Computed values

Crystal, Space group, Theory, Share of the lattice thermal conductivity that is tunnelling between modes at 300 K by the Boltzmann equation in r2SCAN+U [%], "Mean width of the phonons, as a share of their frequency, in r2SCAN+U at 300 K [%]"
monoclinic Pr₂NiTiO₆, P2₁/c, Boltzmann equation in r2SCAN+U, 8.00, 2.6